First-principles data

Calculations on Pt$_{2}$Ni$_{3}$Co$_{3}$ (Pmmm, no. 47) with PET-OMat-S (machine-learned potential) yield a cell volume per atom of 12.2 A^3/atom.